First-principles data

monoclinic Cu<sub>2</sub>HgSiTe<sub>2</sub>Se<sub>2</sub> (C2), nitrogen incorporated on the tellurium sublattice, growth conditions giving the lowest defect formation energy by r2SCAN+rVV10 with HSE06 band edges => formation energy with Fermi level at valence band top (charge 0) 3.53 eV, formation energy with Fermi level at valence band top (charge -1) 3.56 eV
monoclinic IrV<sub>3</sub>O<sub>9</sub> (C2/c), interstitial oxygen, growth conditions giving the lowest defect formation energy by r2SCAN with HSE06 band edges (remark: further charges may be stable) => formation energy with Fermi level at valence band top (charge -1) 2.29 eV, formation energy with Fermi level at valence band top (charge -2) 2.76 eV
Y2Te3 (R-3m), interstitial Y, in the growth that favours it most by r2SCAN+rVV10 with HSE06 band edges (remark: further charges may be stable) => formation energy with Fermi level at valence band top (charge +3) -1.66 eV, formation energy with Fermi level at valence band top (charge +2) -1.05 eV, formation energy with Fermi level at valence band top (charge +1) -0.06 eV
trigonal SiC (P3m1), phosphorus incorporated on the silicon sublattice, 1b site (1/3, 2/3, 0.6), under the growth conditions most favorable for the defect by r2SCAN with HSE06 band edges => formation energy with Fermi level at valence band top (charge +1) -1.42 eV, formation energy with Fermi level at valence band top (charge 0) 1.16 eV